Computed values

Calculations on LiTaOsGe (F-43m) with PET-OMat-S (machine-learned potential) yield a unit cell volume (Z = 4) of 233.0 Å³.